Crystal	Symmetry	Method	Result
MgBe3Te4	P-43m	r2SCAN+rVV10	magnetic moment 0.00 μB/formula unit
Na4Sr(CN2)3	Im-3m	r2SCAN	net magnetic moment 0.00 μB per formula unit